First-principles data

Calculations on conduction electrons in monoclinic lanthanum tantalate with r2SCAN with spin–orbit coupling yield a S (600 K, doping 1e+18 cm⁻³) of -726 μV/K, a S (600 K, doping 1e+19 cm⁻³) of -528 μV/K, a S (600 K, doping 1e+20 cm⁻³) of -331 μV/K and a S (600 K, doping 1e+21 cm⁻³) of -142 μV/K.

Calculations on hole carriers in indium monosulfide in P63/mmc, no. 194 with HSE06 with spin–orbit coupling yield a S (600 K, doping 1e+18 cm⁻³) of 558 μV/K, a S (600 K, doping 1e+19 cm⁻³) of 361 μV/K and a S (600 K, doping 1e+20 cm⁻³) of 175 μV/K.

Calculations on holes in Cd2SnGeAs4 in I-4 with r2SCAN with spin–orbit coupling (remark: The undoped crystal's own electrons and holes change the coefficient by 10 μV/K or more up to 10¹⁸ per cm³ at 300 K, up to 10¹⁹ at 600 K and up to 10²⁰ at 900 K, and the second set's often at heavier doping and lower temperature too. Those values, of which some even have their sign reversed, hang on the gap, and on giving electrons and holes the same relaxation time. r2SCAN usually makes a gap too narrow. HSE06 gives these bands a gap of 0.39 eV) yield a S (600 K, doping 1e+18 cm⁻³) of -36 μV/K, a S (600 K, doping 1e+19 cm⁻³) of 218 μV/K, a S (600 K, doping 1e+20 cm⁻³) of 181 μV/K and a S (600 K, doping 1e+21 cm⁻³) of 77 μV/K.

With r2SCAN with spin–orbit coupling, we obtain for conduction electrons in Pb5I2F8 in R3m, no. 160 a S (600 K, doping 1e+18 cm⁻³) of -679 μV/K, a S (600 K, doping 1e+19 cm⁻³) of -480 μV/K, a S (600 K, doping 1e+20 cm⁻³) of -281 μV/K and a S (600 K, doping 1e+21 cm⁻³) of -81 μV/K.

With r2SCAN with spin–orbit coupling, we obtain for conduction electrons in zirconium vanadate in Pa-3, no. 205 a S (600 K, doping 1e+18 cm⁻³) of -672 μV/K, a S (600 K, doping 1e+19 cm⁻³) of -474 μV/K, a S (600 K, doping 1e+20 cm⁻³) of -280 μV/K and a S (600 K, doping 1e+21 cm⁻³) of -110 μV/K.

Calculations on conduction electrons in rubidium tetrafluoroborate in Pnma, no. 62 with r2SCAN with spin–orbit coupling yield a S (600 K, doping 1e+18 cm⁻³) of -511 μV/K, a S (600 K, doping 1e+19 cm⁻³) of -315 μV/K and a S (600 K, doping 1e+20 cm⁻³) of -136 μV/K.

Calculations on conduction electrons in barium zinc oxysulfide in Cmcm, no. 63 with HSE06 with spin–orbit coupling yield a S (600 K, doping 1e+18 cm⁻³) of -496 μV/K, a S (600 K, doping 1e+19 cm⁻³) of -301 μV/K and a S (600 K, doping 1e+20 cm⁻³) of -130 μV/K.

Calculations on hole carriers in 3R-molybdenum sulfide selenide in R3m, no. 160 with r2SCAN with spin–orbit coupling (remark: The undoped crystal's own electrons and holes change the coefficient by 10 μV/K or more up to 10¹⁸ per cm³ at 900 K, and the second set's often at heavier doping and lower temperature too. Those values hang on the gap, and on giving electrons and holes the same relaxation time. r2SCAN usually makes a gap too narrow. HSE06 gives these bands a gap of 1.33 eV) yield a S (600 K, doping 1e+18 cm⁻³) of 560 μV/K, a S (600 K, doping 1e+19 cm⁻³) of 363 μV/K, a S (600 K, doping 1e+20 cm⁻³) of 177 μV/K and a S (600 K, doping 1e+21 cm⁻³) of 54 μV/K.

Calculations on conduction electrons in Li2CaTa2O7 in Cmcm, no. 63 with r2SCAN with spin–orbit coupling yield a S (600 K, doping 1e+18 cm⁻³) of -602 μV/K, a S (600 K, doping 1e+19 cm⁻³) of -404 μV/K, a S (600 K, doping 1e+20 cm⁻³) of -211 μV/K and a S (600 K, doping 1e+21 cm⁻³) of -50 μV/K.

With HSE06 with spin–orbit coupling, we obtain for electrons in CaZnGe in P63/mmc a S (600 K, doping 1e+18 cm⁻³) of -33 μV/K, a S (600 K, doping 1e+19 cm⁻³) of -39 μV/K, a S (600 K, doping 1e+20 cm⁻³) of -83 μV/K and a S (600 K, doping 1e+21 cm⁻³) of -123 μV/K.

Calculations on electrons in Ca4SbPO in I4mm with HSE06 with spin–orbit coupling yield a S (600 K, doping 1e+18 cm⁻³) of -452 μV/K, a S (600 K, doping 1e+19 cm⁻³) of -258 μV/K and a S (600 K, doping 1e+20 cm⁻³) of -102 μV/K.

With r2SCAN with spin–orbit coupling, we obtain for conduction electrons in calcium zinc oxysulfide in P63mc, no. 186 a S (600 K, doping 1e+18 cm⁻³) of -425 μV/K, a S (600 K, doping 1e+19 cm⁻³) of -233 μV/K and a S (600 K, doping 1e+20 cm⁻³) of -84 μV/K.

With HSE06 with spin–orbit coupling, we obtain for holes in HgCd3Te4 in P-4m2 a S (600 K, doping 1e+18 cm⁻³) of 545 μV/K, a S (600 K, doping 1e+19 cm⁻³) of 348 μV/K, a S (600 K, doping 1e+20 cm⁻³) of 164 μV/K and a S (600 K, doping 1e+21 cm⁻³) of 57 μV/K.

Calculations on hole carriers in Ag2P2O5F2 in C2/c, no. 15 with HSE06 with spin–orbit coupling yield a S (600 K, doping 1e+18 cm⁻³) of 787 μV/K, a S (600 K, doping 1e+19 cm⁻³) of 588 μV/K, a S (600 K, doping 1e+20 cm⁻³) of 390 μV/K and a S (600 K, doping 1e+21 cm⁻³) of 196 μV/K.

Calculations on hole carriers in Cd2As3I in C2/c, no. 15 with r2SCAN with spin–orbit coupling (remark: The undoped crystal's own electrons and holes change the coefficient by 10 μV/K or more up to 10¹⁸ per cm³ at 900 K, and the second set's often at heavier doping and lower temperature too. Those values hang on the gap, and on giving electrons and holes the same relaxation time. r2SCAN usually makes a gap too narrow. HSE06 gives these bands a gap of 1.44 eV) yield a S (600 K, doping 1e+18 cm⁻³) of 647 μV/K, a S (600 K, doping 1e+19 cm⁻³) of 451 μV/K, a S (600 K, doping 1e+20 cm⁻³) of 266 μV/K and a S (600 K, doping 1e+21 cm⁻³) of 119 μV/K.

With HSE06 with spin–orbit coupling, we obtain for electrons in TiPdSi in Pnma a S (600 K, doping 1e+18 cm⁻³) of 29 μV/K, a S (600 K, doping 1e+19 cm⁻³) of 28 μV/K, a S (600 K, doping 1e+20 cm⁻³) of 16 μV/K and a S (600 K, doping 1e+21 cm⁻³) of -46 μV/K.

Calculations on holes in V2MoO8 in Cmm2 with HSE06 with spin–orbit coupling yield a S (600 K, doping 1e+18 cm⁻³) of 728 μV/K, a S (600 K, doping 1e+19 cm⁻³) of 530 μV/K, a S (600 K, doping 1e+20 cm⁻³) of 332 μV/K and a S (600 K, doping 1e+21 cm⁻³) of 139 μV/K.

Calculations on hole carriers in lanthanum hypophosphite in P-1, no. 2 with r2SCAN with spin–orbit coupling yield a S (600 K, doping 1e+18 cm⁻³) of 702 μV/K, a S (600 K, doping 1e+19 cm⁻³) of 503 μV/K, a S (600 K, doping 1e+20 cm⁻³) of 306 μV/K and a S (600 K, doping 1e+21 cm⁻³) of 110 μV/K.

Calculations on conduction electrons in BaYCuSeS2 in Cmcm, no. 63 with r2SCAN with spin–orbit coupling yield a S (600 K, doping 1e+18 cm⁻³) of -545 μV/K, a S (600 K, doping 1e+19 cm⁻³) of -348 μV/K, a S (600 K, doping 1e+20 cm⁻³) of -163 μV/K and a S (600 K, doping 1e+21 cm⁻³) of -46 μV/K.

With r2SCAN with spin–orbit coupling, we obtain for conduction electrons in hexagonal bismuth phosphate in P3121, no. 152 a S (600 K, doping 1e+18 cm⁻³) of -713 μV/K, a S (600 K, doping 1e+19 cm⁻³) of -515 μV/K, a S (600 K, doping 1e+20 cm⁻³) of -317 μV/K and a S (600 K, doping 1e+21 cm⁻³) of -126 μV/K.

Calculations on hole carriers in Ba3La4O9 in R3, no. 146 with r2SCAN with spin–orbit coupling yield a S (600 K, doping 1e+18 cm⁻³) of 760 μV/K, a S (600 K, doping 1e+19 cm⁻³) of 562 μV/K, a S (600 K, doping 1e+20 cm⁻³) of 364 μV/K and a S (600 K, doping 1e+21 cm⁻³) of 170 μV/K.

With HSE06 hybrid DFT, we obtain for conduction electrons in PrAlH6 in R-3m, no. 166 a S (600 K, doping 1e+18 cm⁻³) of -539 μV/K, a S (600 K, doping 1e+19 cm⁻³) of -349 μV/K, a S (600 K, doping 1e+20 cm⁻³) of -198 μV/K and a S (600 K, doping 1e+21 cm⁻³) of -81 μV/K.

With HSE06 with spin–orbit coupling, we obtain for conduction electrons in As2Te2S in R-3m, no. 166 a S (600 K, doping 1e+18 cm⁻³) of -416 μV/K, a S (600 K, doping 1e+19 cm⁻³) of -244 μV/K, a S (600 K, doping 1e+20 cm⁻³) of -138 μV/K and a S (600 K, doping 1e+21 cm⁻³) of -89 μV/K.

Calculations on conduction electrons in B1 terbium antimonide with HSE06 hybrid DFT yield a S (600 K, doping 1e+18 cm⁻³) of -8 μV/K, a S (600 K, doping 1e+19 cm⁻³) of -8 μV/K, a S (600 K, doping 1e+20 cm⁻³) of -9 μV/K and a S (600 K, doping 1e+21 cm⁻³) of -16 μV/K.

Calculations on hole carriers in Rh2MoO6 in P42/mnm, no. 136 with HSE06 with spin–orbit coupling yield a S (600 K, doping 1e+18 cm⁻³) of 233 μV/K, a S (600 K, doping 1e+19 cm⁻³) of 577 μV/K, a S (600 K, doping 1e+20 cm⁻³) of 392 μV/K and a S (600 K, doping 1e+21 cm⁻³) of 198 μV/K.

With HSE06 with spin–orbit coupling, we obtain for holes in ZrCl4 in P2/c a S (600 K, doping 1e+18 cm⁻³) of 776 μV/K, a S (600 K, doping 1e+19 cm⁻³) of 577 μV/K, a S (600 K, doping 1e+20 cm⁻³) of 380 μV/K and a S (600 K, doping 1e+21 cm⁻³) of 188 μV/K.

With HSE06 with spin–orbit coupling, we obtain for electrons in CuCd2GaSe4 in I-42m a S (600 K, doping 1e+18 cm⁻³) of -310 μV/K, a S (600 K, doping 1e+19 cm⁻³) of -136 μV/K and a S (600 K, doping 1e+20 cm⁻³) of -42 μV/K.

Calculations on conduction electrons in Sr3YRhO6 in R-3c, no. 167 with HSE06 with spin–orbit coupling yield a S (600 K, doping 1e+18 cm⁻³) of -821 μV/K, a S (600 K, doping 1e+19 cm⁻³) of -622 μV/K, a S (600 K, doping 1e+20 cm⁻³) of -424 μV/K and a S (600 K, doping 1e+21 cm⁻³) of -228 μV/K.

Calculations on conduction electrons in ordered SnSe0.25S0.75 in Pm, no. 6 with r2SCAN with spin–orbit coupling (remark: The undoped crystal's own electrons and holes change the coefficient by 10 μV/K or more up to 10¹⁸ per cm³ at 900 K, and the second set's often at heavier doping and lower temperature too. Those values hang on the gap, and on giving electrons and holes the same relaxation time. r2SCAN usually makes a gap too narrow. HSE06 gives these bands a gap of 0.99 eV) yield a S (600 K, doping 1e+18 cm⁻³) of -504 μV/K, a S (600 K, doping 1e+19 cm⁻³) of -311 μV/K, a S (600 K, doping 1e+20 cm⁻³) of -159 μV/K and a S (600 K, doping 1e+21 cm⁻³) of -82 μV/K.

Calculations on hole carriers in LaAgSnTe3 in P21/m, no. 11 with r2SCAN with spin–orbit coupling (remark: The undoped crystal's own electrons and holes change the coefficient by 10 μV/K or more up to 10¹⁸ per cm³ at 900 K, and the second set's often at heavier doping and lower temperature too. Those values hang on the gap, and on giving electrons and holes the same relaxation time. r2SCAN usually makes a gap too narrow. HSE06 gives these bands a gap of 1.11 eV) yield a S (600 K, doping 1e+18 cm⁻³) of 487 μV/K, a S (600 K, doping 1e+19 cm⁻³) of 292 μV/K and a S (600 K, doping 1e+20 cm⁻³) of 128 μV/K.

With HSE06 with spin–orbit coupling, we obtain for electrons in CdC2H3PO3·H2O in Pmn21 a S (600 K, doping 1e+18 cm⁻³) of -642 μV/K, a S (600 K, doping 1e+19 cm⁻³) of -445 μV/K, a S (600 K, doping 1e+20 cm⁻³) of -260 μV/K and a S (600 K, doping 1e+21 cm⁻³) of -122 μV/K.

Calculations on conduction electrons in germanium monosulfide in P4/nmm, no. 129 with HSE06 with spin–orbit coupling yield a S (600 K, doping 1e+18 cm⁻³) of -625 μV/K, a S (600 K, doping 1e+19 cm⁻³) of -430 μV/K, a S (600 K, doping 1e+20 cm⁻³) of -256 μV/K and a S (600 K, doping 1e+21 cm⁻³) of -125 μV/K.